## PtBa4O6 [R-3c, No. 167]
GW (G0W0 from r²SCAN) results
calculated smallest direct gap: 3.90 eV
Z(VBM): 0.76
renormalisation factor Z at the conduction-band minimum: 0.79
calculated band gap in the presence of spin-orbit coupling: 3.73 eV
calculated lowest direct energy gap with spin–orbit effects: 3.84 eV

## SnSr4Te5 [I4/mmm, No. 139]
r²SCAN+rVV10 results
calculated smallest direct gap: 1.01 eV
calculated band gap in the presence of spin-orbit coupling: 0.88 eV